Simulation summary

We ran HSE06 + spin-orbit coupling on free holes in BaSnTeO6 in No. 163 (remark: The holes are so heavy that they may hop rather than move in bands, which the calculation assumes) and found that its S at carrier concentration 1e+18 cm⁻³ and T = 900 K is 878 uV/K, its S at carrier concentration 1e+19 cm⁻³ and T = 900 K is 679 uV/K, its S at carrier concentration 1e+20 cm⁻³ and T = 900 K is 481 uV/K and its S at carrier concentration 1e+21 cm⁻³ and T = 900 K is 282 uV/K.